DFT results

Q: What does HSE06 + spin-orbit coupling give for conduction-band electrons in Ag1 B1 O4 Zn2 (space group I4̄2m)?
A: The Seebeck coefficient at 900 K (doping 1e+18 per cm³) is -496 μV/K, the Seebeck coefficient at 900 K (doping 1e+19 per cm³) is -300 μV/K and the Seebeck coefficient at 900 K (doping 1e+20 per cm³) is -127 μV/K.

Task: estimate the r2SCAN + spin-orbit coupling result for conduction-band electrons in Mg1 N4 W1 Zn2 (space group I4̄2m).
Answer: Seebeck coefficient at 900 K (doping 1e+18 per cm³) -630 μV/K, Seebeck coefficient at 900 K (doping 1e+19 per cm³) -433 μV/K, Seebeck coefficient at 900 K (doping 1e+20 per cm³) -246 μV/K and Seebeck coefficient at 900 K (doping 1e+21 per cm³) -116 μV/K

Task: estimate the hybrid DFT (HSE06) result for holes in the valence band of Ba3 Cl2 O5 Tb2 (space group I4/mmm).
Answer: Seebeck coefficient at 900 K (doping 1e+18 per cm³) 796 μV/K, Seebeck coefficient at 900 K (doping 1e+19 per cm³) 598 μV/K, Seebeck coefficient at 900 K (doping 1e+20 per cm³) 400 μV/K and Seebeck coefficient at 900 K (doping 1e+21 per cm³) 207 μV/K

Task: estimate the r2SCAN + spin-orbit coupling result for conduction-band electrons in O3 Sn1 Sr1 (space group R3̄c).
Answer: Seebeck coefficient at 900 K (doping 1e+18 per cm³) -499 μV/K, Seebeck coefficient at 900 K (doping 1e+19 per cm³) -304 μV/K and Seebeck coefficient at 900 K (doping 1e+20 per cm³) -129 μV/K

Task: estimate the HSE06 + spin-orbit coupling result for holes in the valence band of Cu1 In3 P2 S2 (space group P4̄m2).
Answer: Seebeck coefficient at 900 K (doping 1e+18 per cm³) 662 μV/K, Seebeck coefficient at 900 K (doping 1e+19 per cm³) 528 μV/K, Seebeck coefficient at 900 K (doping 1e+20 per cm³) 331 μV/K and Seebeck coefficient at 900 K (doping 1e+21 per cm³) 143 μV/K

Task: estimate the HSE06 + spin-orbit coupling result for holes in the valence band of Cs1 H6 Li2 N3 (space group Cmcm).
Answer: Seebeck coefficient at 900 K (doping 1e+18 per cm³) 729 μV/K, Seebeck coefficient at 900 K (doping 1e+19 per cm³) 531 μV/K, Seebeck coefficient at 900 K (doping 1e+20 per cm³) 334 μV/K and Seebeck coefficient at 900 K (doping 1e+21 per cm³) 149 μV/K

Q: What does r2SCAN + spin-orbit coupling give for holes in PtSiSb (space group Pbca) (remark: The undoped crystal's own electrons and holes change the coefficient by 10 μV/K or more up to 10¹⁸ per cm³ at 300 K, up to 10¹⁹ at 600 K and up to 10²⁰ at 900 K, and the second set's often at heavier doping and lower temperature too. Those values hang on the gap, and on giving electrons and holes the same relaxation time. HSE06 gives these bands a gap of 0.40 eV)?
A: The Seebeck coefficient at 900 K (doping 1e+18 per cm³) is 114 μV/K, the Seebeck coefficient at 900 K (doping 1e+19 per cm³) is 139 μV/K, the Seebeck coefficient at 900 K (doping 1e+20 per cm³) is 232 μV/K and the Seebeck coefficient at 900 K (doping 1e+21 per cm³) is 114 μV/K.

Q: What does HSE06 + spin-orbit coupling give for electrons in Cu2ZnSnS4 (space group I-4)?
A: The Seebeck coefficient at 900 K (doping 1e+18 per cm³) is -442 μV/K, the Seebeck coefficient at 900 K (doping 1e+19 per cm³) is -253 μV/K and the Seebeck coefficient at 900 K (doping 1e+20 per cm³) is -125 μV/K.

Q: What does r2SCAN + spin-orbit coupling give for electrons in M-Nb2O5 (space group I4/mmm)?
A: The Seebeck coefficient at 900 K (doping 1e+18 per cm³) is -553 μV/K, the Seebeck coefficient at 900 K (doping 1e+19 per cm³) is -356 μV/K, the Seebeck coefficient at 900 K (doping 1e+20 per cm³) is -166 μV/K and the Seebeck coefficient at 900 K (doping 1e+21 per cm³) is -31 μV/K.

Task: estimate the r2SCAN + spin-orbit coupling result for conduction-band electrons in Ir1 Sb1 Te1 (space group P2₁3) (remark: The undoped crystal's own electrons and holes change the coefficient by 10 μV/K or more up to 10¹⁹ per cm³ at 900 K, and the second set's often at heavier doping and lower temperature too. Those values hang on the gap, and on giving electrons and holes the same relaxation time. r2SCAN usually makes a gap too narrow. HSE06 gives these bands a gap of 1.22 eV).
Answer: Seebeck coefficient at 900 K (doping 1e+18 per cm³) -150 μV/K, Seebeck coefficient at 900 K (doping 1e+19 per cm³) -447 μV/K, Seebeck coefficient at 900 K (doping 1e+20 per cm³) -275 μV/K and Seebeck coefficient at 900 K (doping 1e+21 per cm³) -151 μV/K

Task: estimate the HSE06 + spin-orbit coupling result for electrons in Ag2In2TeS3 (space group C2).
Answer: Seebeck coefficient at 900 K (doping 1e+18 per cm³) -397 μV/K, Seebeck coefficient at 900 K (doping 1e+19 per cm³) -209 μV/K and Seebeck coefficient at 900 K (doping 1e+20 per cm³) -75 μV/K

Q: What does HSE06 + spin-orbit coupling give for holes in the valence band of Ga2 Mg1 Te4 (space group I4̄)?
A: The Seebeck coefficient at 900 K (doping 1e+18 per cm³) is 657 μV/K, the Seebeck coefficient at 900 K (doping 1e+19 per cm³) is 460 μV/K, the Seebeck coefficient at 900 K (doping 1e+20 per cm³) is 266 μV/K and the Seebeck coefficient at 900 K (doping 1e+21 per cm³) is 104 μV/K.

Task: estimate the HSE06 + spin-orbit coupling result for holes in the valence band of Ag2 Cd1 Ge1 Se3 Te1 (space group Cm).
Answer: Seebeck coefficient at 900 K (doping 1e+18 per cm³) 175 μV/K, Seebeck coefficient at 900 K (doping 1e+19 per cm³) 464 μV/K, Seebeck coefficient at 900 K (doping 1e+20 per cm³) 287 μV/K and Seebeck coefficient at 900 K (doping 1e+21 per cm³) 128 μV/K

Task: estimate the HSE06 + spin-orbit coupling result for conduction-band electrons in Hf1 O6 Sr2 Zr1 (space group Fm3̄m).
Answer: Seebeck coefficient at 900 K (doping 1e+18 per cm³) -667 μV/K, Seebeck coefficient at 900 K (doping 1e+19 per cm³) -469 μV/K, Seebeck coefficient at 900 K (doping 1e+20 per cm³) -277 μV/K and Seebeck coefficient at 900 K (doping 1e+21 per cm³) -119 μV/K

Q: What does r2SCAN + spin-orbit coupling give for holes in AlPO4 (space group P6222) (remark: The holes are so heavy that they may hop rather than move in bands, which the calculation assumes)?
A: The Seebeck coefficient at 900 K (doping 1e+18 per cm³) is 877 μV/K, the Seebeck coefficient at 900 K (doping 1e+19 per cm³) is 679 μV/K, the Seebeck coefficient at 900 K (doping 1e+20 per cm³) is 480 μV/K and the Seebeck coefficient at 900 K (doping 1e+21 per cm³) is 281 μV/K.

Q: What does r2SCAN + spin-orbit coupling give for holes in the valence band of B2 Ge1 Mg2 Rh5 (space group P4/mbm) (remark: The undoped crystal's own electrons and holes change the coefficient by 10 μV/K or more up to 10²⁰ per cm³ at 300 K, up to 10²⁰ at 600 K and up to 10²¹ at 900 K, and the second set's often at heavier doping and lower temperature too. Those values hang on the overlap, and on giving electrons and holes the same relaxation time. r2SCAN can close a real gap)?
A: The Seebeck coefficient at 900 K (doping 1e+18 per cm³) is 28 μV/K, the Seebeck coefficient at 900 K (doping 1e+19 per cm³) is 28 μV/K, the Seebeck coefficient at 900 K (doping 1e+20 per cm³) is 29 μV/K and the Seebeck coefficient at 900 K (doping 1e+21 per cm³) is 32 μV/K.

Q: What does r2SCAN + spin-orbit coupling give for conduction-band electrons in F1 I1 O2 (space group P2₁2₁2₁)?
A: The Seebeck coefficient at 900 K (doping 1e+18 per cm³) is -662 μV/K, the Seebeck coefficient at 900 K (doping 1e+19 per cm³) is -464 μV/K, the Seebeck coefficient at 900 K (doping 1e+20 per cm³) is -268 μV/K and the Seebeck coefficient at 900 K (doping 1e+21 per cm³) is -105 μV/K.

Task: estimate the hybrid DFT (HSE06) result for holes in the valence band of As1 Pd1 Tm1 (space group Pnma).
Answer: Seebeck coefficient at 900 K (doping 1e+18 per cm³) -14 μV/K, Seebeck coefficient at 900 K (doping 1e+19 per cm³) -3 μV/K and Seebeck coefficient at 900 K (doping 1e+20 per cm³) 58 μV/K

Q: What does HSE06 + spin-orbit coupling give for holes in the valence band of Cs3 H5 Pt1 (space group P4/mbm)?
A: The Seebeck coefficient at 900 K (doping 1e+18 per cm³) is 603 μV/K, the Seebeck coefficient at 900 K (doping 1e+19 per cm³) is 406 μV/K and the Seebeck coefficient at 900 K (doping 1e+20 per cm³) is 217 μV/K.

Q: What does HSE06 + spin-orbit coupling give for holes in the valence band of Mo1 O3 (space group Pc)?
A: The Seebeck coefficient at 900 K (doping 1e+18 per cm³) is 740 μV/K, the Seebeck coefficient at 900 K (doping 1e+19 per cm³) is 541 μV/K, the Seebeck coefficient at 900 K (doping 1e+20 per cm³) is 343 μV/K and the Seebeck coefficient at 900 K (doping 1e+21 per cm³) is 145 μV/K.

Q: What does r2SCAN + spin-orbit coupling give for holes in gamma-InSe (space group R3m) (remark: The undoped crystal's own electrons and holes change the coefficient by 10 μV/K or more up to 10¹⁸ per cm³ at 900 K, and the second set's often at heavier doping and lower temperature too. Those values hang on the gap, and on giving electrons and holes the same relaxation time. r2SCAN usually makes a gap too narrow. HSE06 gives these bands a gap of 1.13 eV)?
A: The Seebeck coefficient at 900 K (doping 1e+18 per cm³) is 523 μV/K, the Seebeck coefficient at 900 K (doping 1e+19 per cm³) is 372 μV/K, the Seebeck coefficient at 900 K (doping 1e+20 per cm³) is 187 μV/K and the Seebeck coefficient at 900 K (doping 1e+21 per cm³) is 59 μV/K.

Task: estimate the r2SCAN + spin-orbit coupling result for electrons in CaAl2Te4 (space group P4/nbm).
Answer: Seebeck coefficient at 900 K (doping 1e+18 per cm³) -540 μV/K, Seebeck coefficient at 900 K (doping 1e+19 per cm³) -346 μV/K, Seebeck coefficient at 900 K (doping 1e+20 per cm³) -175 μV/K and Seebeck coefficient at 900 K (doping 1e+21 per cm³) -57 μV/K

Task: estimate the HSE06 + spin-orbit coupling result for conduction-band electrons in F2 La1 S2 Y1 (space group P4mm).
Answer: Seebeck coefficient at 900 K (doping 1e+18 per cm³) -537 μV/K, Seebeck coefficient at 900 K (doping 1e+19 per cm³) -340 μV/K and Seebeck coefficient at 900 K (doping 1e+20 per cm³) -157 μV/K

Task: estimate the r2SCAN + spin-orbit coupling result for holes in the valence band of wurtzite AlP.
Answer: Seebeck coefficient at 900 K (doping 1e+18 per cm³) 708 μV/K, Seebeck coefficient at 900 K (doping 1e+19 per cm³) 510 μV/K, Seebeck coefficient at 900 K (doping 1e+20 per cm³) 315 μV/K and Seebeck coefficient at 900 K (doping 1e+21 per cm³) 143 μV/K